Computed values

We ran DFT-HSE06 on ZnO [No. 160] and found that its cell volume (hexagonal axes, Z = 9) is 214.9 Å³ and its volume per atom is 11.94 Å³.

We ran PET-OMAD-S (machine-learned potential) on Hf3WC4 [No. 123] and found that its unit-cell volume (Z = 1) is 93.17 Å³ and its volume per atom is 11.65 Å³.

When Ga5Al3P4As4 [No. 160] is calculated with DFT-PBEsol, the volume of the conventional unit cell (hexagonal axes) is 1031 Å³ and the number of formula units Z is 3.

We ran DFT-r2SCAN on Sb4Ta2O11 [No. 2] and found that its cell volume V is 499.0 Å³ and its number of atoms in the cell is 34.